{"compound": "marcasite-type ruthenium diantimonide", "method": "DFT-PBE", "cell volume V [Å³]": 130.8, "number of formula units Z": 2}
{"compound": "CrB-type ThRu", "method": "DFT-r2SCAN", "cell volume V (8 atoms) [Å³]": 178.5}